First-principles data

Within r2SCAN+rVV10, Cs3Ca2US6 (space group C2/m) is found to have a Cs 5p PDOS per atom integrated over occupied states of 6.0, a DOS-weighted average of E − E_VBM over occupied Cs 5p states of -8.41 eV, a U 6d PDOS per atom integrated over occupied states of 2.7, a U 5f PDOS per atom integrated over occupied states of 2.8, a DOS-weighted average of E − E_VBM over occupied U 5f states of -0.82 eV and a S 3p PDOS per atom integrated over occupied states of 5.0.
Within DFT (r2SCAN), intermetallic La5CoGa2 (space group Pbam, #55) is found to have a La 5d PDOS per atom integrated over occupied states of 2.2, a band center ε_5d − EF of occupied La states of -1.37 eV, a La 4f PDOS per atom integrated over occupied states of 0.2, a band center ε_4f − EF of occupied La states of -1.10 eV, a Co 3d PDOS per atom integrated over occupied states of 7.9 and a band center ε_3d − EF of occupied Co states of -1.76 eV.
the titanium gold antimonide Ti10AuSb5 (space group I422, #97) was studied in DFT (r2SCAN), where its Ti 3d PDOS per atom integrated over occupied states equals 3.0, its band center ε_3d − EF of occupied Ti states equals -1.48 eV, its Au 5d PDOS per atom integrated over occupied states equals 9.5, its band center ε_5d − EF of occupied Au states equals -5.70 eV, its Sb 5s PDOS per atom integrated over occupied states equals 1.5 and its band center ε_5s − EF of occupied Sb states equals -10.60 eV.
Within r2SCAN+rVV10, C10H6Br4Cl2HgN2 (space group P-4b2) is found to have a H 1s PDOS per atom integrated over occupied states of 0.7, a DOS-weighted average of E − E_VBM over occupied H 1s states of -6.05 eV, a Br 4p PDOS per atom integrated over occupied states of 5.0, a DOS-weighted average of E − E_VBM over occupied Br 4p states of -2.21 eV, a Cl 3p PDOS per atom integrated over occupied states of 5.7 and a DOS-weighted average of E − E_VBM over occupied Cl 3p states of -1.28 eV.
intermetallic Fe2Ni9Al (space group P4/mmm, #123) was studied in DFT (r2SCAN), where its Fe 3d PDOS per atom integrated over occupied states equals 6.6, its band center ε_3d − EF of occupied Fe states equals -3.76 eV, its Ni 3d PDOS per atom integrated over occupied states equals 8.8, its band center ε_3d − EF of occupied Ni states equals -2.37 eV, its Al 3p PDOS per atom integrated over occupied states equals 2.5 and its band center ε_3p − EF of occupied Al states equals -4.39 eV.
the bismuth cobalt oxide BiCo3O8 (space group P21, #4) was studied in r2SCAN+U, where its O 2p PDOS per atom integrated over occupied states equals 4.8 and its DOS-weighted average of E − E_VBM over occupied O 2p states equals -3.01 eV.
Within DFT (r2SCAN), As1 Ge3 S2 Y6 (space group C2/m, #12) is found to have an Y 4d PDOS per atom integrated over occupied states of 2.0, a Ge 4s PDOS per atom integrated over occupied states of 1.4, a band center ε_4s − EF of occupied Ge states of -7.74 eV, a Ge 4p PDOS per atom integrated over occupied states of 3.2, a band center ε_4p − EF of occupied Ge states of -1.29 eV and an As 4s PDOS per atom integrated over occupied states of 1.5.
Within DFT (r2SCAN), Y6PdS4 (space group Cmcm) is found to have an Y 4d PDOS per atom integrated over occupied states of 2.1, a band center ε_4d − EF of occupied Y states of -3.06 eV, a Pd 4d PDOS per atom integrated over occupied states of 9.2, a band center ε_4d − EF of occupied Pd states of -3.33 eV, a S 3p PDOS per atom integrated over occupied states of 4.6 and a band center ε_3p − EF of occupied S states of -5.41 eV.
Within DFT (r2SCAN), Ba3CaPt2O9 (space group C2/c) is found to have a Ba 5p PDOS per atom integrated over occupied states of 5.9, a band center ε_5p − EF of occupied Ba states of -11.49 eV, a Pt 5d PDOS per atom integrated over occupied states of 7.3, a band center ε_5d − EF of occupied Pt states of -4.63 eV, an O 2p PDOS per atom integrated over occupied states of 5.1 and a band center ε_2p − EF of occupied O states of -2.78 eV.
Within DFT (r2SCAN), ScHf2Ni4Si4 (space group Immm) is found to have a Sc 3d PDOS per atom integrated over occupied states of 2.0, a band center ε_3d − EF of occupied Sc states of -2.22 eV, a Hf 5d PDOS per atom integrated over occupied states of 3.2, a band center ε_5d − EF of occupied Hf states of -3.20 eV, a Ni 3d PDOS per atom integrated over occupied states of 8.8 and a band center ε_3d − EF of occupied Ni states of -2.47 eV.
ordered CaTe0.5Se0.5 (space group R-3m, #166) was studied in r2SCAN+rVV10, where its Te 5s PDOS per atom integrated over occupied states equals 1.8, its DOS-weighted average of E − E_VBM over occupied Te 5s states equals -10.06 eV, its Te 5p PDOS per atom integrated over occupied states equals 5.4, its DOS-weighted average of E − E_VBM over occupied Te 5p states equals -1.59 eV, its Se 4p PDOS per atom integrated over occupied states equals 5.4 and its DOS-weighted average of E − E_VBM over occupied Se 4p states equals -2.19 eV.
Within DFT (r2SCAN), the scandium hafnium arsenide Sc3HfAs4 (space group Cmmm, #65) is found to have a Sc 3d PDOS per atom integrated over occupied states of 1.8, a band center ε_3d − EF of occupied Sc states of -3.05 eV, a Hf 5d PDOS per atom integrated over occupied states of 2.9, an As 4s PDOS per atom integrated over occupied states of 1.6, a band center ε_4s − EF of occupied As states of -11.47 eV and an As 4p PDOS per atom integrated over occupied states of 4.0.
Within DFT (r2SCAN), the titanium iron arsenide Ti10FeAs5 (space group I422, #97) is found to have an As 4p PDOS per atom integrated over occupied states of 3.9 and a band center ε_4p − EF of occupied As states of -4.27 eV.
Within DFT (r2SCAN), NaCaAlF6 (space group P21/c) is found to have an Al 3p PDOS per atom integrated over occupied states of 0.5, a DOS-weighted average of E − E_VBM over occupied Al 3p states of -2.77 eV, a F 2p PDOS per atom integrated over occupied states of 5.7 and a DOS-weighted average of E − E_VBM over occupied F 2p states of -1.46 eV.
intermetallic Fe4Rh5Cu (space group P4/mmm, #123) was studied in DFT (r2SCAN), where its Fe 3d PDOS per atom integrated over occupied states equals 6.4, its band center ε_3d − EF of occupied Fe states equals -3.94 eV, its Rh 4d PDOS per atom integrated over occupied states equals 8.4, its band center ε_4d − EF of occupied Rh states equals -3.00 eV, its Cu 3d PDOS per atom integrated over occupied states equals 9.7 and its band center ε_3d − EF of occupied Cu states equals -2.40 eV.
intermetallic Pd4AuGa (space group Cmmm, #65) was studied in DFT (r2SCAN), where its Ga 4p PDOS per atom integrated over occupied states equals 2.0 and its band center ε_4p − EF of occupied Ga states equals -4.14 eV.